Compound  Space group  Method  Remark  Effective mass of electrons [m_e]
tetragonal O₂Sr₂Te₂Zr  I4/mmm, #139  LDA  doubtful  0.41